When Fe5K3O10 (Cm) is calculated with r2SCAN+U, the volume of the conventional unit cell is 483.5 Å³ and the number of formula units Z is 2.
We ran r2SCAN+rVV10 on Cu2MnSiSe4 (I-42m) and found that its cell volume V is 341.8 Å³ and its number of atoms in the cell is 16.
When CdBeSe2 (P-4m2) is calculated with r2SCAN+rVV10, the unit cell volume (Z = 1) is 88.92 Å³ and the volume per atom is 22.23 Å³.
When Hf6Ga3Ge7Te2 (I-4m2) is calculated with r2SCAN+rVV10, the unit cell volume is 671.4 Å³ and the number of atoms in the cell is 36.